First-principles data

| Formula | Symmetry | Method | Result |
|---|---|---|---|
| CaPb3 intermetallic | Pm-3m | SevenNet-0 (machine-learned potential) | cell volume 121.6 Å³; number of formula units Z 1; volume per atom 30.40 Å³ |
| TaNb2 | Fd-3m | WC | cell volume (24 atoms) 437.7 Å³ |
| Ti4InAs3 (titanium indium arsenide) | P6_3/mmc | r²SCAN | cell volume 293.9 Å³; number of atoms in the cell 16 |
| V2MoSi | P42/mmc | PBEsol | unit cell volume (8 atoms) 105.6 Å³; volume per atom 13.20 Å³ |
| WN | P63mc | PBEsol | cell volume 46.38 Å³; number of atoms in the cell 4; volume per atom 11.59 Å³ |
| MgCu2Se2 (magnesium copper selenide) | R-3m | r2SCAN+D3(BJ)-ATM | cell volume V (hexagonal axes) 265.8 Å³; number of formula units Z 3 |
| Hf3AlN | Cmcm | MACE-MPA-0 (machine-learned potential) | unit cell volume 332.5 Å³; number of atoms in the cell 20 |
| rock-salt InAs | Fm-3m | LDA | conventional cell volume 177.1 Å³; number of formula units Z 4 |